{"formula": "triclinic K2MgMo2O8·2H2O", "sg": "P-1, triclinic", "xc": "r2SCAN+rVV10", "pressure coefficient of the mean refractive index [10⁻³ per GPa]": 15.76, "maximum M2 (longitudinal acoustic mode) [10⁻¹⁵ s³/kg]": 12.6, "Brillouin figure (n⁷p²/ρv)_max [10⁻⁹ m² s/kg]": 248.7}
{"formula": "tetragonal rubidium cyanate", "sg": "P4/nmm, tetragonal", "xc": "r²SCAN", "pressure coefficient of the mean refractive index [10⁻³ per GPa]": 20.16, "maximum M2 (longitudinal acoustic mode) [10⁻¹⁵ s³/kg]": 11.84, "Brillouin figure (n⁷p²/ρv)_max [10⁻⁹ m² s/kg]": 388.5}